r2SCAN meta-GGA gives TlPbSe₂ (P4/mmm) a unit cell volume (4 atoms) of 114.0 Å³.